DFT results

lithium rhodium selenide (LiRhSe2) [P-3m1]
functional: r2SCAN meta-GGA
electron eff. mass (ab plane): 0.48 m_e
effective electron mass in the c direction: 0.59 m_e

Li2LaInO4 [I-42m]
functional: r2SCAN meta-GGA
electron eff. mass (ab plane): 0.66 m_e
effective electron mass in the c direction: 0.40 m_e

Gd3BiO4Br4 [Amm2]
functional: r²SCAN+rVV10
electron effective mass m_e* along the a direction: 3.7 m_e

LiCePo2 [R-3m]
functional: r²SCAN+rVV10
electron eff. mass (ab plane): 11 m_e
effective electron mass in the c direction: 21 m_e

MgBeS2 [I-42d]
functional: r2SCAN meta-GGA
electron eff. mass (ab plane): 0.39 m_e
effective electron mass in the c direction: 0.49 m_e

francium neptunium oxide (FrNp2O6) [P-1]
functional: r2SCAN meta-GGA
electron effective mass along a direction 21° from [111]: 2.6 m_e
m_e* at 9° from c: 5.4 m_e

ScAsO3 [R3m]
functional: r2SCAN meta-GGA
electron eff. mass (ab plane): 1.1 m_e
effective electron mass in the c direction: 2.2 m_e

HfV2F8 [C2/m]
functional: r²SCAN+U
effective electron mass in the c direction: 1.7 m_e
m_e*[010]: 2.2 m_e
effective electron mass along a*: 28 m_e

C9H3N3 [C2/c]
functional: r²SCAN+rVV10
m_e*[010]: 1.8 m_e
m_e* at 5° from c: 2.2 m_e
electron eff. mass (5° off the (100) normal): 8.2 m_e

C12H12FN5O3 [P-1]
functional: r²SCAN+rVV10
effective electron mass at 28° to the a direction: 5.1 m_e
electron effective mass along a direction 12° from [111]: 20 m_e
electron effective mass m_e* (7° off the b-axis): 27 m_e

21R-carborundum [R3m]
functional: r2SCAN meta-GGA
electron eff. mass (ab plane): 0.34 m_e
effective electron mass in the c direction: 13 m_e
observed: SiC (4H): electron mass 0.33 m_e (along c, M-L direction); SiC (6H, P63mc): electron mass 0.42 m_e (in the basal plane, geometric mean of the M-Gamma and M-K masses)

strontium cerium thorium nitride (Sr3CeTh2N6) [C2/m]
functional: r2SCAN meta-GGA
m_e* at 5° from c: 2.9 m_e
electron eff. mass (5° off the (100) normal): 3.7 m_e
m_e*[010]: 3.9 m_e

rubidium lithium beryllium fluoride (RbLiBeF4) [P63]
functional: r2SCAN meta-GGA
electron eff. mass (ab plane): 0.60 m_e
effective electron mass in the c direction: 0.66 m_e

magnesium chromium titanium sulfide (Mg2Cr3TiS8) [R-3m]
functional: r2SCAN meta-GGA
electron eff. mass (ab plane): 1.9 m_e
effective electron mass in the c direction: 1.2 m_e

Ba2RhTeO6 [R-3m]
functional: r2SCAN meta-GGA
electron eff. mass (ab plane): 2.2 m_e
effective electron mass in the c direction: 1.8 m_e

Ca4Sb3 [Pbam]
functional: r²SCAN+rVV10
effective electron mass in the c direction: 0.16 m_e
electron effective mass m_e* along the a direction: 10 m_e
m_e*[010]: 12 m_e

KTaSiS5 [P-1]
functional: r2SCAN meta-GGA
effective electron mass at 3° to the a direction: 0.17 m_e
electron effective mass m_e* (18° off the b-axis): 0.98 m_e

barium niobium sulfide (Ba6Nb5S17) [P1]
functional: r²SCAN+rVV10
electron effective mass along a direction 16° from [101]: 1.4 m_e
electron effective mass along a direction 9° from [10−1]: 3.2 m_e
electron effective mass m_e* (11° off the b-axis): 4.8 m_e

sodium strontium uranium oxide (Na3Sr2UO6) [C2/m]
functional: r²SCAN+U
m_e* at 18° from the ab-plane normal: 2.9 m_e
effective electron mass at 18° to the a direction: 4.7 m_e
m_e*[010]: 5.5 m_e

SrBiBSe4 [C2/m]
functional: r²SCAN+rVV10
m_e*[010]: 0.20 m_e
effective electron mass at 6° to the a direction: 3.3 m_e
m_e* at 6° from the ab-plane normal: 5.0 m_e

cesium ruthenate(VI) [Pnma]
functional: r2SCAN meta-GGA
electron effective mass m_e* along the a direction: 12 m_e
m_e*[010]: 34 m_e

bismuth cobalt iron oxide (Bi5CoFe4O15) [P1]
functional: r²SCAN+U
electron effective mass along a direction 21° from [1−10]: 13 m_e
electron effective mass along a direction 4° from [110]: 23 m_e

Ag3Bi7S12 [C2/m]
functional: r2SCAN meta-GGA
m_e*[010]: 0.16 m_e
effective electron mass at 5° to the a direction: 0.75 m_e
m_e* at 5° from the ab-plane normal: 2.4 m_e

rhombohedral ZnIn2S4 [R3m]
functional: r²SCAN+rVV10
electron eff. mass (ab plane): 0.20 m_e
effective electron mass in the c direction: 0.17 m_e